[r²SCAN] Mn3Ni on amorphous HfO2 (remark: a learned potential made the glass): work function of the parted electrode = 4.308 eV, unrelaxed work of separation = 2.562 J/m²
[r²SCAN] crystalline Ta3NbN4/amorphous Al2O3, interfacial oxygen 4.5 nm⁻² (remark: a learned potential made the glass): work function of the parted electrode = 6.048 eV
[r²SCAN] LuRu/amorphous Al2O3 (remark: a learned potential made the glass): work function of the parted electrode = 2.905 eV, unrelaxed work of separation = 3.020 J/m²